Calculated properties

| Crystal | Symmetry | System | Theory | Remark | Result |
|---|---|---|---|---|---|
| La3Ni4Ga4 | I-43m | - | r²SCAN | - | interband contribution to ε2 at 3 eV 14; interband contribution to ε2 at 5 eV 7.6 |
| Tl3PO4 | P63 | - | r²SCAN | signs depend on the cell's orientation | e14 component of the piezoelectric stress tensor -0.01 C/m2; e15 component of the piezoelectric stress tensor 0.02 C/m2; e31 component of the piezoelectric stress tensor -0.16 C/m2; e33 component of the piezoelectric stress tensor -0.38 C/m2 |
| ThNBr | P4/nmm | N-on-Br antisite | r²SCAN+rVV10 with HSE06 band edges | further charges may be stable | 0–0 transition energy for hole capture starting from charge state -2 2.08 eV; lattice relaxation energy for hole capture by the -2 charge state 0.87 eV; average phonon energy for hole capture in charge state -2 44 meV; S (Huang–Rhys, lower bound) for h⁺ capture at q = -2 19.6; classical barrier for nonradiative hole capture in charge state -2 0.42 eV; luminescence peak if a centre of charge -2 captures a hole radiatively 1.21 eV |
| Os(0001) on rutile-type SnO2(100) | - | - | r²SCAN+rVV10 | the interface didn't stay intact; this method failed a lab check: a work of adhesion's change between two substrates | work of separation W_sep 2.19 J m⁻²; interfacial work of adhesion (bounded above by 2γ of the metal) 2.19 J m⁻²; contact angle θ 114 deg |
| CaGa4O7 | C2/c | +1.5% uniaxial strain along [010] | GLLB-SC | doubtful | mh* (harmonic average over directions) 2.063 m_e |
| SrGeTeO6 | P312 | neutral Te vacancy, Te-rich | r²SCAN | - | formation energy before geometry optimization 13.84 eV; change in total magnetic moment 0.0 μB |
| gallium aluminum antimonide (GaAl2Sb3) | Cc | Sb-on-Ga antisite | r²SCAN+rVV10 with HSE06 band edges | further charges may be stable | number of singly occupied orbitals in the +2 charge state 0.00; number of singly occupied orbitals in the +1 charge state 1; number of singly occupied orbitals in the 0 charge state 0.00 |
| P63/mmc MoS2(0001) on R-3m YOF(0001) | - | - | r²SCAN+rVV10 with HSE06 band edges | - | valence band offset of MoS2 with respect to YOF 1.72 eV; conduction band offset of MoS2 with respect to YOF -3.49 eV |